Calculated properties

PET-OMat-S+D3(BJ) (machine-learned potential) predicts that Sr2CdCl6 (strontium cadmium chloride) (#162) (at 1.5 GPa) has a volume of 27 Å³/atom. MS-B86bl gives MgZn2O3 (magnesium zinc oxide) (#156) a volume of 12 Å³/atom. r²SCAN gives intermetallic LaPt2Sn (#166) a volume of 23 Å³/atom. HSE gives ordered Sc0.125Ga0.875N (#8) a volume of 12 Å³/atom. r²SCAN gives ScNi2Al2Si (scandium nickel aluminum silicide) (#156) a volume of 14 Å³/atom. r²SCAN gives GdU4N4S5 (#139) a volume of 18 Å³/atom. r²SCAN gives intermetallic LaCo4Al (#65) a volume of 15 Å³/atom. r²SCAN+D4 gives Sb4S3 (#166) a volume of 27 Å³/atom.